Computed values

[r2SCAN] BaSr2ZnO4 (Cmcm, orthorhombic): G-modulus = 47.6 GPa, elastic modulus (E) = 121 GPa, transverse contraction ratio = 0.28, density = 5.48 g/cc, bulk modulus of elasticity = 90.0 GPa, universal anisotropy factor AU = 0.14
[r2SCAN] Pt5Zn2Si (Pbam, orthorhombic): G-modulus = 70.7 GPa, elastic modulus (E) = 191 GPa, transverse contraction ratio = 0.35, density = 16.4 g/cc, bulk modulus of elasticity = 217 GPa, universal anisotropy factor AU = 0.37